Computed values

tetragonal AgCuZnSnTe4 (I-4, #82) was studied in r²SCAN, harmonic, at constant volume, where its Cv (r2SCAN, harmonic, T = 298 K) equals 193.6 J/(mol K).
monoclinic ErS2 (P21/c, #14) was studied in DFT (r2SCAN), where its Cv (T = 50 K) equals 18.6 J/(mol K), its Cv (T = 100 K) equals 41.1 J/(mol K), its Cv (T = 200 K) equals 62.1 J/(mol K), its Cv (T = 298 K) equals 68.4 J/(mol K), its Cv (T = 600 K) equals 73.2 J/(mol K) and its Cv (T = 1000 K) equals 74.1 J/(mol K).